With r2SCAN meta-GGA, we obtain for orthorhombic Ga2PtRh3 in #26 a Rh-4d N(E_F) per eV per Rh atom of 0.91, a Pt-5d N(E_F) per eV per Pt atom of 0.55, a Ga-4s N(E_F) per eV per Ga atom of 0.036 and a Ga-4p N(E_F) per eV per Ga atom of 0.15.

Calculations on orthorhombic Ca2HfO4 in #55 with r2SCAN meta-GGA yield an average linear thermal expansion coefficient at room temperature of 9.8 ×10⁻⁶ K⁻¹, a mean α_L (300–1000 K) of 11.1 ×10⁻⁶ K⁻¹, a coefficient of thermal expansion at room temperature in the full quasiharmonic approximation of 10.2 ×10⁻⁶ K⁻¹, a thermodynamic Gruneisen parameter (300 K) of 1.52, a thermal pressure slope α_V·K_T at room temperature of 3.8 MPa/K and a ΔV_ZP/V_static of 0.76 % of volume.

Calculations on BaAsSe2F in P-1 with r²SCAN+rVV10 yield an energy above the convex hull of 0.0 meV/atom, a cohesive energy of 4.17 eV atom⁻¹ and a mass density of 4.98 g cm⁻³.

With r2SCAN meta-GGA, we obtain for tetragonal Cu4Ge3Sr2Zn in #115 a V_zz at the Sr nucleus of 1.91 ×10²¹ V/m², an EFG asymmetry parameter η at the Sr site of 0.11, a Sr NQCC (absolute value) of 14.1 MHz, a highest Sr NQR frequency of 2.34 MHz, a V_zz at the Zn nucleus of 2.34 ×10²¹ V/m² and an EFG asymmetry parameter η at the Zn site of 0.00.